First-principles data

hexagonal ScTc2 [P63/mmc, #194] by isotropic Eliashberg theory in r2SCAN -> superconducting transition temperature from isotropic Eliashberg theory 12.4 K
monoclinic NaCePu2Se4 [P2/m, #10] by r2SCAN+rVV10 -> density of states at the Fermi level with spin-orbit coupling 0.55 per eV per atom
tetragonal LaInAl2N4 [I-4, #82] by DFT (r2SCAN) -> frequency of the lowest Γ-point optical mode (negative values denote imaginary frequencies) 154.8 cm-1
orthorhombic AgTaO(SeO3)2 [Cmcm, #63] by r2SCAN+rVV10 -> ΔHf -1.50 eV/atom
NiScTeO6 [P42nm] by r2SCAN+U and HSE06 -> maximum longitudinal piezoelectric modulus e 0.73 C/m2, maximum d33 over all directions 5.1 pC/N, maximum shear piezoelectric coefficient d 12.0 pC/N, hydrostatic piezoelectric strain coefficient (magnitude) 2.3 pC/N, largest longitudinal piezoelectric voltage constant 41.1 mV m/N, largest electromechanical coupling k_t² 1.9 %
A15 Nb3Si [Pm-3n], interstitial B by DFT (r2SCAN) -> B–host binding energy for a single guest atom -0.72 eV, excess volume of the cell with one added B atom over the pristine cell 9.8 Å3, change in total magnetic moment of the cell on adding one B atom 0.00 Bohr magnetons
hexagonal YSeF (yttrium selenide fluoride) [P-6m2, #187] by DFT (r2SCAN) -> conduction-band effective mass 0.33 mₑ
Ta2Nb3Al [Cmmm] by DFT (r2SCAN) -> magnitude of the Al quadrupole coupling constant 2.06 MHz, max. NQR freq. (Al) 0.559 MHz
Ba2PbTiO6 [P4mm], (102) surface by DFT (r2SCAN) (remark: may be polar) -> surface formation energy 1.06 J/m²
tetragonal CrVWO6 [P42nm, #102], double counting: following, bands: r2scan, kelvin: 600, wavelength: 633 by r2SCAN+DMFT at 600 K with no U on the anions -> 633 nm optical reflectivity within DMFT 22 %, DMFT-calculated linear absorption coefficient for 633 nm light 9.9 per μm, photon energy at which an insulator's DMFT absorption coefficient reaches 5 μm⁻¹ 1.3 eV, α_sol (200 nm film, DMFT) 76 %
rhombohedral TiS2 (titanium disulphide) [R-3m, #166], (0001) facet, terminated by S over Ti by r2SCAN+rVV10 -> surface relaxation Δz of the outer S atoms (relative to the slab center, outward positive) 0.02 angstrom
orthorhombic Sr(OH)2 (strontium dihydroxide) [Pnma, #62], (100) facet, terminated by H over H and O, from the bulk band edges by hybrid DFT (HSE06) -> valence band maximum below the vacuum level 5.98 eV
Li2AgPO4 [I-42m] by v2-sregTM (remark: doubtful) -> mh* (harmonic average over directions) 1.580 mₑ
tetragonal BaAg2AuZn [I4mm, #107] by rev-vdW-DF2 -> ΔHf -0.34 eV/atom
hexagonal Ba4Nb3O12 [P63mc, #186] by DFT (r2SCAN) -> magnetic moment 0.05 μ_B/atom
orthorhombic PdF4 (palladium(IV) fluoride) [Fdd2, #43] by DFT (r2SCAN) (remark: signs depend on the cell's orientation) -> piezoelectric coefficient d15 -6.1 pC/N, piezoelectric coefficient d24 -5.1 pC/N, piezoelectric coefficient d31 -2.0 pC/N, piezoelectric coefficient d32 0.7 pC/N, piezoelectric coefficient d33 -7.5 pC/N
monoclinic Zr3PS4 [C2/m, #12], (100) facet by DFT (r2SCAN) -> surface formation energy 0.30 J/m²
Cu2MgSiSe2S2 [Fmm2], holes by HSE06 + SOC -> maximum power factor divided by relaxation time at 300 K with a Seebeck coefficient magnitude of at least 100 μV/K 21 ×10¹⁰ W/(m K² s)
monoclinic C8H10Mn3N8O10 [P21/c, #14] by r2SCAN+rVV10 -> one-dimensional rms displacement of Mn atoms at 0 K 0.050 angstrom, one-dimensional rms displacement of C atoms at 0 K 0.056 angstrom, one-dimensional rms displacement of O atoms at 0 K 0.069 angstrom, one-dimensional rms displacement of N atoms at 0 K 0.065 angstrom, one-dimensional rms displacement of H atoms at 0 K 0.151 angstrom
Sr2Ir3Rh [R-3m] by PET-MAD-S 1.6 (machine-learned potential) -> ΔHf -0.34 eV/atom
hexagonal Ti4GaAlC2 [P-6m2, #187] by DFT (r2SCAN) -> elastic stiffness C11 326 GPa, elastic stiffness C12 68.8 GPa, elastic stiffness C13 64.6 GPa, elastic stiffness C33 291 GPa, elastic stiffness C44 116 GPa
Amm2 BaTiO3(010) on I-42m Cu2WS4(001) by r2SCAN+rVV10 with HSE06 band edges -> valence-band edge of BaTiO3 above that of Cu2WS4 -0.64 eV, conduction-band edge of BaTiO3 above that of Cu2WS4 0.57 eV
tetragonal LuBi2O4Cl [P4/mmm, #123] by DFT (r2SCAN) -> Eg (r2SCAN, no SOC) 1.83 eV
monoclinic Cs2PbNpS4 [P2/m, #10] by r2SCAN+rVV10 -> Cs 5p PDOS per atom integrated over occupied states 6.0, centre of gravity of the occupied Cs 5p states with respect to the top of the valence band -8.68 eV, Pb 6s PDOS per atom integrated over occupied states 1.9, centre of gravity of the occupied Pb 6s states with respect to the top of the valence band -6.48 eV, Pb 6p PDOS per atom integrated over occupied states 1.5, Np 6d PDOS per atom integrated over occupied states 2.2
TlBaMnCl5 [C2/c] by r2SCAN+U+rVV10 -> separation of the two highest valence bands in the VBM spin channel 0.23 eV
Li6BiP [R-3m] by DFT (r2SCAN) -> convex hull distance ΔE_hull 60 meV per atom, atomization energy per atom 2.55 eV/atom, mass density 3.66 g/cc, DFT+SOC formation energy -0.643 eV/atom
VB contact on GaN(0001) by r2SCAN with HSE06 band edges (remark: this method failed its lab check) -> n-type barrier height 0.39 eV, p-type barrier height 2.77 eV
CoNi6Ga [P-6m2], double counting: fixed, bands: pbesol, kelvin: 600 by PBEsol+DMFT at 600 K with a fixed double counting, paramagnetic -> paramagnetic DMFT band gap 0.0 eV, DMFT mass enhancement 1.94, DMFT electronic specific heat coefficient per formula unit 69.7 mJ/(mol K²), maximum single-axis long-lived local moment of the paramagnetic phase from DMFT 0.93 Bohr magnetons, largest equal-time local moment ⟨m_z²⟩^(1/2) from dynamical mean-field theory (DMFT) 1.66 Bohr magnetons
trigonal Sc3AgZn8 [P3m1, #156] by DFT (r2SCAN) -> reflectivity at 450 nm 51 %, reflectivity at 550 nm 55 %, reflectivity at 633 nm 64 %, reflectivity at 650 nm 65 %
SrPd3Si2 [P6/mmm] by DFT (r2SCAN) -> Re(ε) at 633 nm -4.6, dielectric loss factor ε″ at 633 nm wavelength 11
Nb3Ir contact on c-BN(110) by r2SCAN with HSE06 band edges (remark: this method failed its lab check) -> n-type barrier height 2.84 eV, p-type barrier height 2.95 eV
rhombohedral CsLaS2 [R-3m, #166] by r2SCAN+rVV10 -> EFG tensor eigenvalue Vzz for Cs -13.5 ×10²¹ V/m², Cs-site field-gradient asymmetry parameter 0.00, magnitude of the Cs quadrupole coupling constant 1.12 MHz, max. NQR freq. (Cs) 0.241 MHz, EFG tensor eigenvalue Vzz for La 6.60 ×10²¹ V/m², La-site field-gradient asymmetry parameter 0.00